First-principles data

Calculations on Sr2CaPuO6 in P21/c with r2SCAN+U yield a convex hull distance ΔE_hull of 0.0 meV atom⁻¹ and a mass per unit volume of 6.14 g/cm^3.
With r2SCAN+rVV10, we obtain for elpasolite cesium sodium yttrium chloride a convex hull distance ΔE_hull of 0.0 meV atom⁻¹, an E_coh per atom of 4.03 eV/atom and a mass per unit volume of 3.26 g/cm^3.
Calculations on Sr2FeN2 in C2/m with r²SCAN yield a convex hull distance ΔE_hull of 14 meV atom⁻¹, an E_coh per atom of 4.30 eV/atom and a mass per unit volume of 4.70 g/cm^3.
Calculations on potassium μ-oxo-bis(pentachlororuthenate(IV)) in I4/mmm, no. 139 with r2SCAN+rVV10 yield a convex hull distance ΔE_hull of 0.0 meV atom⁻¹, an E_coh per atom of 3.55 eV/atom and a mass per unit volume of 2.89 g/cm^3.
Calculations on Cu₃Cs₃P₂ in R3̄m, no. 166 with r2SCAN+rVV10 yield a convex hull distance ΔE_hull of 0.0 meV atom⁻¹, an E_coh per atom of 3.12 eV/atom and a mass per unit volume of 4.84 g/cm^3.
Calculations on Na3Tl2InI6 in C2/m with r2SCAN+rVV10 yield a convex hull distance ΔE_hull of 27 meV atom⁻¹, an E_coh per atom of 2.66 eV/atom, a mass per unit volume of 5.04 g/cm^3 and an energy of formation including the spin-orbit interaction of -0.999 eV/atom.
With r²SCAN, we obtain for NbNaKF₆ in C2/c, no. 15 a convex hull distance ΔE_hull of 42 meV atom⁻¹, an E_coh per atom of 4.72 eV/atom and a mass per unit volume of 2.88 g/cm^3.
Calculations on Rb₆SeI₂Cl₂ in C2/m, no. 12 with r2SCAN+rVV10 yield a convex hull distance ΔE_hull of 63 meV atom⁻¹, an E_coh per atom of 2.93 eV/atom, a mass per unit volume of 2.98 g/cm^3 and an energy of formation including the spin-orbit interaction of -1.728 eV/atom.
Calculations on MgKCsH₄ in Cmcm, no. 63 with r²SCAN yield a convex hull distance ΔE_hull of 21 meV atom⁻¹, an E_coh per atom of 2.12 eV/atom and a mass per unit volume of 2.64 g/cm^3.
With r2SCAN+rVV10, we obtain for PuBa₃Se₇ in Imm2, no. 44 a convex hull distance ΔE_hull of 7 meV atom⁻¹, an E_coh per atom of 4.44 eV/atom, a mass per unit volume of 5.96 g/cm^3 and an energy of formation including the spin-orbit interaction of -1.782 eV/atom.
Calculations on CsInH₂P₂O₈ in P1̄, no. 2 with r²SCAN yield a convex hull distance ΔE_hull of 0.0 meV atom⁻¹, an E_coh per atom of 4.77 eV/atom and a mass per unit volume of 3.96 g/cm^3.
Calculations on ScNiCsF₆ in Imma, no. 74 with r2SCAN+U yield a convex hull distance ΔE_hull of 0.0 meV atom⁻¹ and a mass per unit volume of 3.93 g/cm^3.
Calculations on RaFr₂P₂O₆ in R3̄m, no. 166 with r²SCAN yield a convex hull distance ΔE_hull of 10 meV atom⁻¹, a mass per unit volume of 6.16 g/cm^3 and an energy of formation including the spin-orbit interaction of -2.543 eV/atom.
With r²SCAN, we obtain for Cu₃LaSr₂O₆ in P4/mmm, no. 123 a convex hull distance ΔE_hull of 34 meV atom⁻¹, an E_coh per atom of 5.12 eV/atom and a mass per unit volume of 5.80 g/cm^3.
With r2SCAN+rVV10, we obtain for Ca4BiTe2I in I4/mmm a convex hull distance ΔE_hull of 16 meV atom⁻¹, an E_coh per atom of 3.87 eV/atom, a mass per unit volume of 4.74 g/cm^3 and an energy of formation including the spin-orbit interaction of -1.623 eV/atom.
Calculations on LaAs₅ in P2₁/m, no. 11 with r²SCAN yield a convex hull distance ΔE_hull of 27 meV atom⁻¹, an E_coh per atom of 3.64 eV/atom and a mass per unit volume of 5.69 g/cm^3.
Calculations on BaTb2S4 in Pnma with r2SCAN+rVV10 (remark: 4f levels left out) yield a convex hull distance ΔE_hull of 0.0 meV atom⁻¹ and a mass per unit volume of 5.40 g/cm^3. Measurements on it find a density of 5.32 g/cm³ (CaFe2O4 type, X-ray density).
Calculations on SiSe2 in P-4m2 with r2SCAN+rVV10 yield a convex hull distance ΔE_hull of 62 meV atom⁻¹, an E_coh per atom of 3.85 eV/atom and a mass per unit volume of 4.16 g/cm^3. When SiSe2 (Ibam) is measured, the density is 3.65 g/cm³. When SiSe2 (phase not stated) is measured, the cohesive energy is 3.61 eV per atom (heats of formation).
With r2SCAN+U, we obtain for Mn₂ErO₅ in Pbam, no. 55 (remark: 4f levels left out) a convex hull distance ΔE_hull of 0.0 meV atom⁻¹, a mass per unit volume of 6.90 g/cm^3 and a μ_net without 4f moments of 0.00 μB per formula unit. Measurements on Mn2ErO5 (Pbam) find a density of 6.81 g/cm³ (X-ray).
With r2SCAN+U, we obtain for Ni₅P₄O₁₆ in P1̄, no. 2 a convex hull distance ΔE_hull of 76 meV atom⁻¹ and a mass per unit volume of 3.91 g/cm^3.
With r²SCAN, we obtain for BaK₂P₂O₇ in R32, no. 155 a convex hull distance ΔE_hull of 71 meV atom⁻¹, an E_coh per atom of 5.17 eV/atom and a mass per unit volume of 3.07 g/cm^3.
Calculations on BeCs₂SiS₄ in Fddd, no. 70 with r2SCAN+rVV10 yield a convex hull distance ΔE_hull of 8 meV atom⁻¹, an E_coh per atom of 4.16 eV/atom and a mass per unit volume of 3.21 g/cm^3.
Calculations on NaCuTiSe3 in P21/m with r²SCAN yield a convex hull distance ΔE_hull of 0.0 meV atom⁻¹, an E_coh per atom of 3.96 eV/atom and a mass per unit volume of 4.91 g/cm^3.
With r2SCAN+rVV10, we obtain for C₆H₁₂BNO₆ in C222₁, no. 20 a convex hull distance ΔE_hull of 119 meV atom⁻¹, an E_coh per atom of 4.70 eV/atom and a mass per unit volume of 1.51 g/cm^3.